Calculated properties

crystal & space group & case & functional & strain normal to the (110) plane [%] \\
\hline
RuO$_2$ (ruthenium dioxide) & P4$_2$/mnm, No. 136 & (110) plane strained biaxially by -1.5% & r²SCAN & 0.769 \\